Formula; Symmetry; Theory; Result
trigonal WMoC; P3m1, trigonal; PBEsol; "conventional cell volume (3 atoms) 36.90 Å³; volume per atom 12.30 Å³"
tetragonal LaAg2Ga2; I4/mmm, tetragonal; rev-vdW-DF2; "conventional cell volume 213.8 Å³; number of formula units Z 2"